Calculated properties

compound; symmetry; functional; remark; ratio of bulk modulus to shear modulus; longitudinal sound velocity [km s⁻¹]; shear sound velocity [km s⁻¹]; vm [km s⁻¹]; Debye temperature [K]; minimal lattice thermal conductivity (k_min) [W/m·K]
BaMg11Al; C2/m; r²SCAN; metallic, and in good metals electrons carry most of the heat; 1.40; 5.67; 3.43; 3.79; 388; 0.82